First-principles data

Task: estimate the r2SCAN result for orthorhombic Al₂CuMg (space group Cmcm).
Answer: vib. entropy (50 K) 5.6 J/(mol K), vib. entropy (100 K) 27.2 J/(mol K), vib. entropy (200 K) 73.2 J/(mol K), vib. entropy (298 K) 107.6 J/(mol K), vib. entropy (600 K) 174.0 J/(mol K) and vib. entropy (1000 K) 224.0 J/(mol K)